First-principles data

The (Mg_Cu + Vac_O) complex in Cu2O in Pn-3m was studied in HSE06 (remark: Mg_Cu–v_O(0) has rearranged away from the named sites), where its magnetic moment (q = 0) equals 1 Bohr magnetons.